DFT results

Within DFT-PBE, WGeSiO6 [P2] is found to have a volume of the unit cell (9 atoms) of 148.1 Å³ and a volume per atom of 16.46 Å³.

Within DFT-r2SCAN, Zr2NF2 [P-3m1] is found to have a unit-cell volume (Z = 1) of 65.55 Å³ and a volume per atom of 13.11 Å³.